Calculated properties

r²SCAN run on CrGaS3 (Pnma) finished: formation energy relative to the convex hull = 0.0 meV/atom, cohesive energy (E_coh) = 3.99 eV/atom, mass per unit volume = 3.47 g/cm³